DFT results

compound & space group & functional & result \\
\hline
CuInP2Se6 & P31c & PBE & unit cell volume 555.0 Å³; number of atoms in the cell 20; volume per atom 27.75 Å³ \\
NbGa & No. 63 & PBEsol & unit cell volume (Z = 4) 129.3 Å³ \\
InGaAl2P4 & No. 38 & PET-MAD-S 1.6 (machine-learned potential) & unit cell volume 347.1 Å³; number of formula units Z 2 \\
Au4ZrS4 & No. 121 & PBEsol & unit cell volume (18 atoms) 392.3 Å³ \\
ZnFeO(PO4) & No. 9 & r2SCAN+U & unit cell volume 370.2 Å³; number of atoms in the cell 32 \\
Rb3Ac2InO6 & No. 12 & r2SCAN & unit cell volume 463.9 Å³; number of formula units Z 2; volume per atom 19.33 Å³ \\
LiRhAl2 & No. 225 & PET-OMAD-S (machine-learned potential) & unit cell volume (16 atoms) 213.5 Å³ \\
Ta2NbCN2 & No. 6 & PBEsol & unit cell volume 68.87 Å³; number of formula units Z 1 \\